Calculated properties

## WTc (space group Pm3̄m)
PBEsol, harmonic, at constant volume results
PBEsol harmonic phonon heat capacity CV at 298 K: 48.0 J/(mol K)

## Rh3Pb7 (space group Im-3m)
PBEsol, harmonic, at constant volume results
PBEsol harmonic phonon heat capacity CV at 298 K: 245 J/(mol K)